Computed values

Crystal & Symmetry & Case & Functional & Remark & Result \\
\hline
rhombohedral VMn$_3$Se$_8$ & No. 166 & - & r2SCAN+rVV10 & - & principal EFG component V$_{zz}$ at the Mn site 0.81 ×10²¹ V/m²; electric field gradient asymmetry η at the manganese nucleus 0.85; Mn quadrupolar coupling magnitude 6.47 MHz; maximum manganese nuclear quadrupole resonance (NQR) frequency 1.76 MHz; principal EFG component V$_{zz}$ at the V site -2.43 ×10²¹ V/m²; electric field gradient asymmetry η at the vanadium nucleus 0.00 \\
trigonal Mn$_2$TiS$_6$ & No. 164 & Cl-for-S substitution (site 2 of 3), site fraction 1/24 & rVV10 & - & length of lattice vector a 3.399 Å; cell length c 16.82 Å; average distance from the dopant site to its 3 nearest neighbors 2.468 Å; change in average atomic volume 0.766 % \\
rhombohedral PbSr$_4$O$_6$ & No. 167 & - & DFT-r2SCAN & - & volume per atom 16.1 A^3/atom \\
tetragonal W$_2$LaSiGeC & No. 99 & - & DFT-PBEsol & - & volume per atom 16.3 A^3/atom \\
Sr3Cr(BO3)3 & R-3 & at 600 K & r2SCAN+U & - & lattice thermal conductivity along the a axis within a single 100 nm grain 1.4 W m⁻¹ K⁻¹; lattice contribution to the thermal conductivity along b within one grain of size 100 nm 1.4 W m⁻¹ K⁻¹; lattice thermal conductivity along the c axis within a single 100 nm grain 2.0 W m⁻¹ K⁻¹ \\
orthorhombic Pt$_6$Ni$_2$Fe & No. 69 & - & DFT-r2SCAN & - & Fermi-level density of states g(E$_F$) in the presence of SOC 0.61 per eV per atom; E$_{coh}$ (SOC) 5.16 eV per atom \\
film of RbAgO (110) on triclinic HfZrO$_4$ (001) [baddeleyite (001)] & - & - & r2SCAN+rVV10 & - & work of separation 0.74 J m⁻²; shortest interfacial contact distance 2.11 Å; interface dipole (ID) -3.71 eV \\
cubic Ni$_8$N & No. 225 & - & DFT (LDA) & - & net magnetic moment μ 0.30 μB per atom \\
SrThF6 & R-3 & - & PET-MAD-S 1.6 (machine-learned potential) & - & lowest zone-centre optic mode frequency (negative when imaginary) 27.04 1/cm \\
CaTa$_4$O$_{11}$ (10$\bar{1}$2) covered by HfRu (100) & - & - & r2SCAN+rVV10 with HSE06 band edges & this method failed a lab check: a barrier's change between two metals on one substrate & electron injection barrier 0.444 eV; hole injection barrier 4.51 eV \\
orthorhombic Ta$_3$TiB$_4$ & No. 25 & - & DFT-r2SCAN & - & product of bulk resistivity and electron mean free path 18.1 10⁻¹⁶ Ω m²; best-axis resistivity scaling figure of merit ρ$_0$ × λ 13.1 10⁻¹⁶ Ω m²; ρ$_{0λ}$ along the worst transport axis 24.1 10⁻¹⁶ Ω m²; net transport spin polarization along the majority-spin direction 0.00 % \\
trigonal SnHf$_3$S$_4$Se$_4$ & No. 156 & Br-for-S substitution (site 2 of 4), site fraction 1/12 & HSE06+D3(BJ) & doubtful: it includes the strain energy of another functional's geometry & substitutional energy 0.54 eV \\